First-principles data

At the r²SCAN level, MnPd4Bi (C2/m, no. 12) shows a ρλ figure of merit along the worst transport axis of 18.5 ×10⁻¹⁶ Ω m². According to r2SCAN+rVV10, Y6GeTe2Se3 (C2/m, no. 12) has a ρλ figure of merit along the worst transport axis of 26.3 ×10⁻¹⁶ Ω m². At the r²SCAN level, Ca3Mg (Cmcm) shows a ρλ figure of merit along the worst transport axis of 41.2 ×10⁻¹⁶ Ω m². At the r²SCAN level, RhPd2PtGa2 (Pmc21) shows a ρλ figure of merit along the worst transport axis of 26.1 ×10⁻¹⁶ Ω m². According to r²SCAN, Hf2TlC (P63/mmc, no. 194) has a ρλ figure of merit along the worst transport axis of 82.2 ×10⁻¹⁶ Ω m². At the r²SCAN level, PtGa2Al8 (C2/m) shows a ρλ figure of merit along the worst transport axis of 19.9 ×10⁻¹⁶ Ω m². At the r²SCAN level, Hf2VCo3 (R-3m, no. 166) shows a ρλ figure of merit along the worst transport axis of 12.2 ×10⁻¹⁶ Ω m². According to r2SCAN+rVV10, Ba4IrAuBr2 (P2/m) has a ρλ figure of merit along the worst transport axis of 84.1 ×10⁻¹⁶ Ω m². At the r2SCAN+rVV10 level, NbAsSe5 (P21/m, no. 11) shows a ρλ figure of merit along the worst transport axis of 221 ×10⁻¹⁶ Ω m². According to r²SCAN, TiNb3Al4 (Pmn21, no. 31) has a ρλ figure of merit along the worst transport axis of 37.6 ×10⁻¹⁶ Ω m². According to r²SCAN, Fe2Zn3 (I4/mmm, no. 139) has a ρλ figure of merit along the worst transport axis of 12.4 ×10⁻¹⁶ Ω m² and a spin polarization of the current of 60 %. At the r²SCAN level, Pd7Cu4In (P-1, no. 2) shows a ρλ figure of merit along the worst transport axis of 18.7 ×10⁻¹⁶ Ω m².